Computed values

| formula | space group | case | functional | remark | result | measured |
|---|---|---|---|---|---|---|
| Zn8AuAg2 | C2/m | - | r²SCAN | - | occupation n_4d per Ag atom 9.9; occupied Ag 4d band center relative to the Fermi level -5.30 eV; occupation n_5d per Au atom 9.8; occupied Au 5d band center relative to the Fermi level -5.07 eV; occupation n_3d per Zn atom 10; occupied Zn 3d band center relative to the Fermi level -7.72 eV | - |
| ferroelectric orthorhombic ZrO2 | - | In_Zr | r2SCAN with HSE06 band edges | further charges may be stable | emission FWHM at 300 K for electron capture in charge state 0 0.64 eV | - |
| PdTeO4 | P21/c | - | r²SCAN | - | energy above the ground-state hull 68 meV atom⁻¹; cohesion energy 3.70 eV/atom; crystal density 6.82 g/cm³; ΔEf with SOC -0.737 eV/atom | - |
| NiMg | P4/mmm | - | HSEsol | - | computed band gap 0.0 eV | - |
| Li2CsCl2F | Cmcm | - | r2SCAN+rVV10 | - | absolute value of eQV_zz/h at the lithium nucleus 0.112 MHz; max. NQR freq. (Li) 0.057 MHz; zz component of the Cl electric-field-gradient tensor in its principal axis system -1.13 ×10²¹ V/m²; Cl quadrupolar asymmetry parameter ηQ 0.72; absolute value of eQV_zz/h at the chlorine nucleus 2.23 MHz; max. NQR freq. (Cl) 1.21 MHz | - |
| YSr4Se5 | I4/m | Hf_Sr, 1 in 16 | N12 | - | energy of substitution 3.1 eV | - |
| C12H14Cl2O5S | P-1 | - | r2SCAN+rVV10 | - | effective hole mass along a direction 8 degrees from the crystallographic b axis 5.8 m_e; effective mass of holes in a direction inclined at 20° to [011] 17 m_e | - |
| C2H6N4S2 | C2/c | - | r2SCAN+rVV10 shifted to the HSE06 gap | - | static index of refraction (electronic only) 1.86; electronic dielectric constant 3.45; RI at 589 nm 1.91; long-wavelength birefringence 0.295; double refraction for 589 nm light 0.333; Abbe number Vd 24 | - |
| ZrPd2Pt5 | I4/mmm | - | PBEsol + SOC | - | Drude plasma energy 3.1 eV; Fermi velocity vF (rms) 0.23 ×10⁶ m/s; electronic density of states N(EF) for both spin directions 1.06 per eV per atom; electron-phonon interaction constant λel-ph 0.30; transport e-ph coupling strength (λtr) 0.30; phonon energy ħω where cumulative λtr(ω) reaches λtr/2 14 meV | - |
| SnS2(0001) with an Al(111) overlayer | - | - | r2SCAN+rVV10 | this method failed a lab check: work of separation | work per unit area to separate the interface into two free surfaces 1.29 J/m² | - |
| Cs5I4Cl | Immm | - | r2SCAN + SOC | - | spin-splitting energy ΔE (VB) 0.00 meV; VB spin-splitting coefficient α 0.00 eV Å; conduction-band spin splitting Δc 0.00 meV; conduction-band spin-splitting coefficient α 0.00 eV Å | - |
| Ag2Au3Al | Cmmm | - | r²SCAN | - | intensity reflection coefficient at 450 nm 70 %; intensity reflection coefficient at 550 nm 70 %; intensity reflection coefficient at 633 nm 80 %; intensity reflection coefficient at 650 nm 82 % | - |
| Cu2SeS3 | Pm | - | r²SCAN | - | visible light transmission (VLT) through a 10 nm film 77 %; hyperbolic spectral bandwidth Δ(ħω) 0.00 eV; mean imaginary dielectric constant ε₂ due to interband transitions at wavelengths of 800 to 2500 nm 10 | - |
| Cu8CaP4 | I4/m | - | r²SCAN | - | colour parameter L* 72; colour parameter a* 0.00; CIELAB yellow-blue coordinate b* -1; C* (CIELAB color) 1 | - |
| Li3Nd3Te2O12 | Ia-3d | - | r²SCAN | 4f moments left out | total magnetic moment per atom 0.0 μB/atom | - |
| Ta7BiO19 | P-6c2 | - | r²SCAN | - | rms displacement of Bi along c at 298 K 0.121 Å; 298 K rms displacement ⟨u_⊥c²⟩^(1/2) of bismuth atoms 0.097 Å; rms displacement of Ta along c at 298 K 0.060 Å; 298 K rms displacement ⟨u_⊥c²⟩^(1/2) of tantalum atoms 0.072 Å; rms displacement of O along c at 298 K 0.083 Å; 298 K rms displacement ⟨u_⊥c²⟩^(1/2) of oxygen atoms 0.088 Å | - |
| Zr3Hf4N8 | C2/m | - | r²SCAN | - | elastic tensor component C11 509 GPa; elastic tensor component C12 110 GPa; elastic tensor component C13 111 GPa; elastic tensor component C22 507 GPa; elastic tensor component C23 111 GPa; elastic tensor component C33 506 GPa | - |
| Ag4Au5 | I4/mmm | - | r²SCAN | - | ρλ figure of merit along the worst transport axis 10.5 ×10⁻¹⁶ Ω m² | - |
| TaInSr2O6 | P21/c | La_Sr | r2SCAN with HSE06 band edges | - | 0–0 transition energy for hole capture starting from charge state 0 4.98 eV; lattice reorganization energy λ (h⁺ capture, initial q = 0) 1.05 eV; average phonon energy for hole capture in charge state 0 69 meV; lower-bound Huang-Rhys factor for capture of a hole by the defect with charge 0 15.1; classical barrier for nonradiative hole capture in charge state 0 3.69 eV; PL band maximum ħω_max for radiative capture of a VBM hole in charge state 0 3.93 eV | - |
| LaNbO4(110) with a Ta3Al2C(100) overlayer | - | - | r2SCAN+rVV10 | this method failed a lab check: work of separation | work per unit area to separate the interface into two free surfaces 1.58 J/m² | - |
| AlCr2 | P-3m1 | - | r²SCAN | - | total magnetic moment per atom 0.0 μB/atom | - |
| TiNi2O4 | Fd-3m | - | r2SCAN+U | - | maximum atomic magnetic moment μ_max 1.69 μ_B; saturation magnetisation μ_0M_s 0.64 T; energy gain of the FM state over the most stable alternative spin configuration 1 meV per magnetic atom | - |
| Bi14O36Se5 | C2 | H_i | HSE06 | - | (-1/+1) charge transition level above the VBM 2.24 eV; (-1/+1) charge transition level below the CBM 1.61 eV | - |
| Ti3N2(105) | Immm | - | r2SCAN+rVV10 | - | surface energy σ 2.4 J/m² | - |
| ZrAuIn | F-43m | (110) surface, ending in ZrAuIn over ZrAuIn | r²SCAN | - | shift of the outer Zr atoms toward the vacuum, relative to the slab midplane -0.05 Å; shift of the outer Au atoms toward the vacuum, relative to the slab midplane -0.06 Å; shift of the outer In atoms toward the vacuum, relative to the slab midplane -0.03 Å | - |
| ZnSe(110) with an YAg(110) overlayer | - | - | r2SCAN+rVV10 | - | shortest nearest-neighbor distance across the interface 2.52 Å; interface dipole Δ -1.00 eV | - |
| anosovite-type Ta3N5 | - | - | r2SCAN+rVV10 | - | K0 264 GPa | - |
| NH4Cl | P63mc | - | r2SCAN+rVV10 | - | volume 16 Å3/atom | - |
| GaIn3 | P4/mmm | - | r²SCAN | - | mean atoms-in-molecules (AIM) charge on In 0.04 e; mean atoms-in-molecules (AIM) charge on Ga -0.12 e | - |
| B3 AlAs | - | H_i | HSE06 | - | total magnetization for charge state q = +1 0 μ_B; total magnetization for charge state q = -1 0 μ_B | - |
| tetragonal GaAgS2 | - | +1.5% uniaxial strain along [001] | N12 | - | softest optical mode frequency at q = 0 (negative if unstable) 43.65 cm-1; average high-frequency dielectric constant 6.370; static refractive index n(0) averaged over directions 2.524 | unstrained GaAgS2 (chalcopyrite, I-42d): electronic permittivity 5.7, refractive index 2.32 |
| ZnCdBaAs2 | Pnma | wavelength: 940, thickness: 600, diameter: 5, bias: 1.2, gap: HSE06, bands: hse06 | HSE06, with r2SCAN's spin-orbit correction | - | computed photodiode Eg 0.94 eV | - |